DFT results

compound; space group; method; result
pseudocubic Si3P4; P-43m; r2SCAN+rVV10; "conventional cell volume 130.1 Å³; number of formula units Z 1; volume per atom 18.58 Å³"
Bi1 Br2 S2 Sb1; Pmn21, No. 31; PBE+D3(BJ); "volume of the conventional unit cell 317.1 Å³; number of atoms in the cell 12"
In3GaSb4; P-43m; PET-OMat-S+D3(BJ) (machine-learned potential); "volume of the unit cell 267.5 Å³; number of formula units Z 1"
Hf3N4; I-43d; PET-OMat-S (machine-learned potential); "unit-cell volume 434.6 Å³; number of atoms in the cell 28"
Cd3 Mg1 S3 Se1; Pmmm, No. 47; DFT-PBEsol; "unit cell volume 159.3 Å³; number of formula units Z 1"
ReNi; Pmma; DFT-PBE; "unit cell volume 51.28 Å³; number of atoms in the cell 4"
Al1 Ge1 Pt1; F-43m, No. 216; DFT-PBEsol; cell volume V (12 atoms) 207.7 Å³
Au4InSn3; Pmm2; DFT (LDA); "unit cell volume 175.2 Å³; number of atoms in the cell 8; volume per atom 21.90 Å³"
brownmillerite Ca2FeAlO5; -; r2SCAN+U; "volume of the conventional unit cell 432.4 Å³; number of atoms in the cell 36; volume per atom 12.01 Å³"
ErPt2Si2; P4/nmm; DFT-r2SCAN; "volume of the conventional unit cell 169.1 Å³; number of formula units Z 2"
Mg2 P2 Sr1; P-3m1, No. 164; DFT-HSE06; volume of the conventional unit cell (5 atoms) 115.6 Å³
Ag2 Pt3; C2/m, No. 12; EAM (force field); cell volume V (10 atoms) 151.4 Å³
Hf1 Pt1 Si1; F-43m, No. 216; DFT-PBEsol; "volume of the unit cell 219.9 Å³; number of formula units Z 4"
In1 Sc1 Se3; Cmc21, No. 36; r2SCAN+D3(BJ); "conventional cell volume 510.2 Å³; number of formula units Z 4"
Ag1 Mg1 Sb1; F-43m, No. 216; DFT-r2SCAN; unit cell volume (Z = 4) 275.4 Å³
Ca1 O2; Cmcm, No. 63; DFT-PBEsol; "volume of the unit cell 166.8 Å³; number of formula units Z 4"
ordered Hf0.5Ti0.5C; R-3m, No. 166; DFT-PBE; "unit cell volume (hexagonal axes) 136.7 Å³; number of atoms in the cell 12; volume per atom 11.39 Å³"
NpTc2; I41/amd; DFT-r2SCAN; "unit-cell volume (Z = 4) 217.4 Å³; volume per atom 18.12 Å³"
RuB2; Pmmn; MACE-MPA-0 (machine-learned potential); unit cell volume (Z = 2) 53.33 Å³
Ti3Fe2Zn; P4/mmm; DFT-PBEsol; volume of the unit cell (Z = 1) 79.38 Å³
O6 Si2 Zr1; C222, No. 21; rigid-ion Morse (force field); volume of the unit cell (Z = 2) 319.3 Å³
InGa2Sn; Fm-3m; WC; "conventional cell volume 354.9 Å³; number of atoms in the cell 16"
V13Ga3; Fm-3; DFT-PBE; unit cell volume (64 atoms) 873.0 Å³
Al1 Sb1; Pa-3, No. 205; DFT-PBEsol; cell volume (Z = 8) 424.9 Å³